DFT results

Q: What does r2SCAN+rVV10 give for GaB₃N₃P (No. 156)?
A: The unit cell volume (Z = 1) is 69.47 Å³.

Q: What does PET-OMat-S (machine-learned potential) give for GaAlAsSb (No. 156)?
A: The unit cell volume is 214.6 Å³ and the number of atoms in the cell is 8.